Simulation summary

formula; method; free energy change per solute atom on segregation from the bulk to grain boundaries [eV]; solute segregation energy at the strongest trapping site [eV]; volume increase per atom of solute in solid solution [Å^3]
Rh host with H solute at T = 750 K; r2SCAN meta-GGA; -0.390; -0.447; 2.474